Simulation summary

With DFT (r2SCAN), we obtain for zircon-type LuVO$_4$ an average on-site force constant of Lu of 208 N/m, an average on-site force constant of V of 821 N/m and an average on-site force constant of O of 251 N/m.
With r2SCAN + SOC, we obtain for monoclinic Sc$_4$OsCl$_4$ (C2/c, no. 15) (remark: The undoped crystal's own electrons and holes change the coefficient by 10 μV/K or more up to 10¹⁸ per cm³ at 600 K and up to 10²⁰ at 900 K, and the second set's often at heavier doping and lower temperature too. Those values hang on the gap, and on giving electrons and holes the same relaxation time. r2SCAN usually makes a gap too narrow. HSE06 gives these bands a gap of 1.30 eV) a σ/τ at zero doping and T = 600 K of 0.0084 ×10¹⁸ per Ω m s and a σ/τ at zero doping and T = 900 K of 0.13 ×10¹⁸ per Ω m s.